According to HSE, Ti₂Zn₅Si (Pbam) (remark: doubtful: it includes the strain energy of another functional's geometry) has a formation energy of -0.30 eV/atom.
Experiment gives Mg3Al2Si3O12 (Ia-3d) a band gap of 8.7 eV (pyrope, 300 K, normal-incidence specular reflectance). According to LAK, Mg3Al2Si3O12 (Ia-3d) (on the r2SCAN structure) has a calculated energy gap of 6.34 eV.
According to HSE, C₂₂H₂₈Cl₆O₂Sn₂ (P-1) has a calculated energy gap of 3.62 eV.
According to r²SCAN, HfOS (P213) has a shear modulus of 65 GPa and a Young modulus of 170 GPa.
At the r²SCAN level, a (011)-oriented surface of BaMgInAl₂ (Imm2) (outermost layer Ba, subsurface Al) shows a work function φ of 1.90 eV.
According to r²SCAN+rVV10, La6BiSb2Se3 (C2/m) has a density of electronic states at εF of 0.45 per eV per atom.
At the r²SCAN level, Ag₂Cu₂O₃ (I4₁/amd) shows a net magnetization of 0.00 μ_B/atom.
At the r²SCAN+U level, CsMoF₄ (P2₁/c) shows a CBM effective mass of 1.10 mₑ.
At the r²SCAN level, MoPt₉Al₂ (P4/mmm) shows a bulk elastic modulus of 254 GPa.
According to r²SCAN+U, K₃V₂MoO₈ (P-3m1) has a DOS effective mass md* of the conduction band of 5.5 mₑ, a conduction band effective density of states Nc at 300 K of 3.2e+20 cm⁻³, an energy separation to the next conduction band of the same spin of 0.07 eV, a mh of 2.6 mₑ, an effective hole mass for density of states calculations of 7.6 mₑ and a valence band effective density of states Nv at 300 K of 5.3e+20 cm⁻³.
At the r²SCAN level, SrRh₂SnSb (P4/nmm) shows a total DOS at the Fermi energy calculated with SOC of 0.53 per eV per atom.
According to r²SCAN, Ca5Ir3O12 (P-62m) (at 600 K) has a median mean free path (MFP) of heat-conducting phonons of 11 nm, a median heat-carrier speed of 3.1 km s⁻¹ and a τ_median of heat-conducting phonons of 3.5 ps.
At the r²SCAN+rVV10 shifted to the HSE06 gap level, BaAcSbTe (R3m) shows a calculated optical absorption onset relative to Eg of 0.32 eV, a direct absorption edge (α = 10 μm⁻¹) of 1.69 eV, an α_dir(589 nm) of 16 per μm and an ideal solar conversion efficiency of a 0.5 micron thick PV cell without phonon-assisted absorption of 23.2 %.
According to r²SCAN, Zr₂Rh₂In₃ (C2/m) has an unscreened intraband plasma energy of 3.28 eV, a smallest principal Drude plasma energy ħω_p of 2.41 eV, a lowest bulk plasmon energy of 13.91 eV, a solar absorptance αs (opaque) of 44 %, a daylight transmittance of a 10 nm film of 26 % and an energy width ΔE of the hyperbolic window of 0.00 eV.
At the r²SCAN+rVV10 level, NbPd₂Te₃ (P2₁/m) shows a formation energy of -0.47 eV/atom.
According to r²SCAN, ZrIr₂ in contact with 3C-SiC(100) has a γ_int of 1.08 J m⁻².